| Crystal | Space group | Method | Remark | Result |
|---|---|---|---|---|
| MgCu2SiS2TeSe | Cc | PET-OMat-S (machine-learned potential) | - | unit cell volume (Z = 4) 713.7 Å³ |
| ZrNbC2 | R-3m | r2SCAN | - | unit cell volume (hexagonal axes) 144.9 Å³; number of formula units Z 3 |
| Li$_3$CaMnAs$_3$ | R-3 | PET-OMat-S (machine-learned potential) | - | unit cell volume (hexagonal axes) 948.7 Å³; number of atoms in the cell 48 |
| TaTe3 | Cmcm | r2SCAN+rVV10 | - | unit cell volume 431.7 Å³; number of atoms in the cell 16; volume per atom 26.98 Å³ |
| Y2Co6Al3B | P-6m2 | PBEsol | - | unit cell volume (Z = 1) 160.8 Å³ |
| thorium | Fm-3m | r2SCAN | - | unit cell volume (4 atoms) 128.0 Å³; volume per atom 32.01 Å³ |
| RhAsTe | Pmn2$_1$ | r2SCAN | - | unit cell volume (Z = 2) 123.5 Å³ |
| In3AlSb4 | Amm2 | PBEsol | - | unit cell volume (16 atoms) 530.5 Å³ |
| HfZrSe$_2$Te$_2$ | P-3m1 | r2SCAN+D3(BJ) | - | unit cell volume (6 atoms) 167.8 Å³; volume per atom 27.96 Å³ |
| Hf$_3$GeO$_8$ | Cmmm | r2SCAN | - | unit cell volume 246.3 Å³; number of formula units Z 2; volume per atom 10.26 Å³ |
| Ga$_2$Al$_3$P$_4$As | Imm2 | HSE06 | - | unit cell volume (20 atoms) 418.8 Å³ |
| La$_3$YO$_3$(O$_2$)$_3$ | P-1 | HSE06 | - | unit cell volume 364.3 Å³; number of formula units Z 2 |
| chalcopyrite silver gallium selenide | - | PBEsol | - | unit cell volume 391.3 Å³; number of formula units Z 4 |
| Pd$_5$Cu | P-62m | HSEsol | - | unit cell volume (Z = 1) 84.53 Å³; volume per atom 14.09 Å³ |
| Ti$_4$VSi$_3$ | I4/mcm | r2SCAN | - | unit cell volume (Z = 4) 469.1 Å³ |
| NbCrC2 | P4/mmm | mBEEF | - | unit cell volume 41.17 Å³; number of atoms in the cell 4; volume per atom 10.29 Å³ |
| CsDyMgSe$_3$ | Cmcm | r2SCAN+rVV10 | - | unit cell volume (24 atoms) 739.4 Å³ |
| BaV$_2$O$_5$(SeO$_3$) | Pnma | AM05 | - | unit cell volume (48 atoms) 691.2 Å³; volume per atom 14.40 Å³ |
| Y$_2$B$_3$C | Imm2 | HSE06 | - | unit cell volume (Z = 2) 134.4 Å³ |
| NaAg$_3$S$_2$ | Fd-3m | LDA | - | unit cell volume (96 atoms) 1740 Å³; volume per atom 18.12 Å³ |
| Y$_2$MgCu$_3$Ge$_4$ | P-4m2 | r2SCAN | - | unit cell volume 176.9 Å³; number of formula units Z 1; volume per atom 17.69 Å³ |
| NiIrCo$_2$ | F222 | PBEsol | doubtful: it relaxed to a cell whose proportions differ from the given one's by over 8% | unit cell volume 182.2 Å³; number of atoms in the cell 16; volume per atom 11.39 Å³ |
| Cs$_2$Te$_3$ | Cmc2$_1$ | HSE06 | - | unit cell volume 950.6 Å³; number of formula units Z 4; volume per atom 47.53 Å³ |
| Sc2FeGe4Sn2 | I4/mmm | HSE06 | - | unit cell volume 345.6 Å³; number of atoms in the cell 18 |